DFT results

Within r2SCAN, tetragonal intermetallic U<sub>2</sub>Rh<sub>2</sub>Sn (P4/mbm, No. 127) is found to have a magnetic moment of 0.00 μB/formula unit.
Within r2SCAN, monoclinic Mg<sub>2</sub>SbN<sub>3</sub> (C2/c, No. 15) is found to have a magnetic moment of 0.00 μB per formula unit.